Simulation summary

formula & symmetry & functional & remark & result \\
\hline
BiCdO$_{2}$Br & I4mm & optB86b-vdW & - & net magnetic moment 0.00 μB/formula unit \\
LiYMo$_{2}$O$_{8}$ & I$\bar{4}$ & r²SCAN+U & - & total magnetic moment per formula unit 0.00 μB \\
BaNb4O6 & P4/mmm & r2SCAN meta-GGA & - & magnetic moment per formula unit 0.00 μB \\
CaEu$_{2}$(BO$_{3}$)$_{2}$ & C2/m & r2SCAN meta-GGA & - & net magnetic moment 14.00 μB per formula unit \\
Bi$_{12}$In$_{20}$PoSe$_{47}$ & P1 & HSEsol & - & total spin moment per formula unit 0.00 μB \\
La$_{4}$Y$_{2}$O$_{9}$ & C2/m & r2SCAN meta-GGA & - & total magnetic moment 0.00 μB/formula unit \\
AgCrO4 & P-1 & r²SCAN+U & - & total spin moment per formula unit 0.00 μB \\
CeMg2Si2 & P4/mmm & r2SCAN meta-GGA & - & magnetic moment 0.00 μB per formula unit \\
La$_{6}$Sc$_{4}$Al$_{5}$BO$_{24}$ & I$\bar{4}$c2 & HSE06 hybrid DFT & - & magnetic moment per formula unit 0.00 μB \\
Ti$_{3}$Mo$_{13}$ & Amm2 & r²SCAN+rVV10 & - & magnetic moment 0.00 μB per formula unit \\
TlCeNiSe$_{3}$ & P2$_{1}$/m & r²SCAN+rVV10 & - & net magnetic moment 0.00 μB/formula unit \\
CsCdSb & P4/nmm & r²SCAN+rVV10 & - & magnetic moment per formula unit 0.00 μB \\
CuZn$_{2}$AlS$_{4}$ & I$\bar{4}$2m & HSE06 hybrid DFT & - & net magnetic moment 0.00 μB per formula unit \\
Ba$_{2}$CoAs$_{2}$ & C2/m & r2SCAN meta-GGA & - & magnetic moment 0.00 μB per formula unit \\
Cs$_{2}$Cu$_{2}$TiSe$_{4}$ & P4$_{2}$/mcm & r²SCAN+rVV10 & - & total magnetic moment 0.00 μB/formula unit \\
InAsTe$_{3}$ & C2/m & r²SCAN+rVV10 & - & magnetic moment per formula unit 0.00 μB \\
SrScP & P4/nmm & r²SCAN+rVV10 & - & total spin moment per formula unit 0.00 μB \\
NiSn$_{2}$O$_{5}$ & P6$_{3}$/mmc & r²SCAN+U+rVV10 & - & magnetic moment 0.00 μB per formula unit \\
Fe4Ni5Pt & Amm2 & r2SCAN meta-GGA & another spin order may be lower & magnetic moment 15.33 μB/formula unit \\
NbReS$_{2}$Se$_{2}$ & P3m1 & DFT-LDA & - & magnetic moment 0.00 μB/formula unit \\
Co$_{3}$Rh$_{2}$ & Immm & r2SCAN meta-GGA & - & total magnetic moment per formula unit 7.9 μB \\
Mg$_{13}$Cd$_{7}$Zn$_{14}$GeSe$_{35}$ & P1 & HSEsol & - & total magnetic moment per formula unit 0.00 μB \\
Fe$_{3}$PtN & Pm$\bar{3}$m & SCAN & - & total magnetic moment per formula unit 8.81 μB \\
Cu$_{2}$IO$_{6}$ & P2 & r²SCAN+rVV10 & the magnetic order is undecided & magnetic moment 0.00 μB/formula unit \\